Calculated properties

[r²SCAN+rVV10] V2B3 (010) (Cmcm)/Ba2ZrS4 (101) (I4/mmm) interface, coincidence cell 2: minimum distance across the interface d_min = 2.29 Å, interface dipole barrier = 1.16 eV
[r²SCAN+rVV10] triclinic C14H14Mn2N2O16P2 in P-1, No. 2: critical temperature for antiferromagnetic order = 3.5 K, magnetic ordering temperature in the mean-field approximation = 8.7 K, Weiss constant θ = -8.6 K, spin-wave bandwidth = 0.91 meV, maximum magnon velocity v_max = 0.70 km s⁻¹
[DFT-r2SCAN] monoclinic BiFeSe in P2_1/c, No. 14: electronic density of states N(EF) with SO coupling = 0.29 per eV per atom
[DFT-HSE06] ordered Hf0.5Zr0.5O2 in Pc, No. 7, nearest-neighbor Y_{Zr}–La_{Hf} pair, long-range-ordered alloy (remark: the host may rearrange around La_Hf–Y_Zr(+2); the host may rearrange around La_Hf(+1); the host may rearrange around Y_Zr(+1)): E_bind (La_{Hf}^• + Y_{Zr}^• ⇌ (La_{Hf}–Y_{Zr})^••, positive = bound) = 0.70 eV
[r²SCAN+rVV10 with HSE06 band edges] monoclinic YBiSe3 in P2_1/m, No. 11, Se_{Bi} defect: PL band width W(300 K) for electron capture by the 0 state = 0.34 eV
[r²SCAN+rVV10] orthorhombic Tl3PbI5 in P2_12_12_1, No. 19: effective hole mass parallel to b = 1.8 m_e, mh* along c = 2.3 m_e, hole effective mass along [100] = 5.4 m_e
[DFT (LDA)] BaMgAu2 in R-3m: atomic volume = 25.1 Å3/atom
[DFT-r2SCAN] Ba2Al6O11 in Pnnm: number of 5p electrons per barium atom in filled states = 5.9, occupied Ba 5p band center relative to the valence band maximum = -10.55 eV, number of 3p electrons per aluminum atom in filled states = 0.7, occupied Al 3p band center relative to the valence band maximum = -3.48 eV, number of 2p electrons per oxygen atom in filled states = 5.3, occupied O 2p band center relative to the valence band maximum = -2.35 eV
[DFT-HSE06] Ag2Cu in I4/mcm: formation energy = 0.09 eV per atom
[r²SCAN+rVV10 with HSE06 band edges] Zn3In2Se6 in R3, N on Se's site, site 3a at 0 0 0.3 (remark: further charges may be stable): PL band width W(300 K) for electron capture by the 0 state = 0.35 eV
[DFT-r2SCAN] tetragonal Mn2B in I4/mcm, (310) surface: electron work function = 4.23 eV
[DFT-r2SCAN] triclinic AgPd(IO3)3 in P-1, No. 2: E_hull = 6 meV atom⁻¹, cohesion energy = 2.90 eV per atom, calculated density = 5.56 g/cm³, ΔHf (incl. SOC) = -0.292 eV per atom
[DFT-r2SCAN] tetragonal Au5InGe in P4/mmm, No. 123: L* value = 87, a* value = 1, b* = 6, CIELAB chroma = 6
[r²SCAN+U] langasite Ba3Fe3TaSi2O14: one-dimensional rms displacement of Ba atoms at 0 K = 0.037 Å, one-dimensional rms displacement of Fe atoms at 0 K = 0.041 Å, one-dimensional rms displacement of Ta atoms at 0 K = 0.031 Å, one-dimensional rms displacement of Si atoms at 0 K = 0.043 Å, one-dimensional rms displacement of O atoms at 0 K = 0.061 Å
[DFT-HSE06] monoclinic BaCaTiF7 in P2_1/c, No. 14: calculated E_gap = 3.45 eV
[DFT-r2SCAN] tetragonal Y3MgAu2 in P4/mmm, No. 123: bare intraband plasma frequency ħω_p = 4.15 eV, minimum unscreened plasma energy over polarizations = 3.93 eV, lowest volume plasmon energy Ep = 11.68 eV, localised surface plasmon Q factor (−ε1/ε2) for 633 nm light = 0.44, solar absorptance at zero transmittance = 41 %, visible light transmittance of a 10 nm film = 40 %